Calculated properties

LiBaCeO3 (Cmcm)
functional: r²SCAN+U
max. atomic-sphere spin moment ms: 0.92 Bohr magnetons
E(best non-AM order) − E(best AM order): -1.2 meV per magnetic atom

IrFeMn₂P₂ (Pmc2₁)
functional: r2SCAN
max. atomic-sphere spin moment ms: 3.71 Bohr magnetons
E(best non-AM order) − E(best AM order): -56 meV per magnetic atom

Zn₆Au₈Mn (R3̄)
functional: r2SCAN
max. atomic-sphere spin moment ms: 4.27 Bohr magnetons

UTl₂KSe₄ (P2/m)
functional: r²SCAN+rVV10
max. atomic-sphere spin moment ms: 1.43 Bohr magnetons

Cr₄Sc₂Si₃C₃ (C2/c)
functional: r2SCAN
max. atomic-sphere spin moment ms: 1.28 Bohr magnetons
E(best non-AM order) − E(best AM order): -46 meV per magnetic atom

Fe₂ScSi₂ (Pbcm)
functional: r2SCAN
max. atomic-sphere spin moment ms: 2.20 Bohr magnetons
E(best non-AM order) − E(best AM order): -191 meV per magnetic atom

IrRb₄O₄ (C2/m)
functional: r2SCAN
max. atomic-sphere spin moment ms: 1.17 Bohr magnetons

Ga₂Ti₂Hf (P4/mbm)
functional: r2SCAN
max. atomic-sphere spin moment ms: 0.70 Bohr magnetons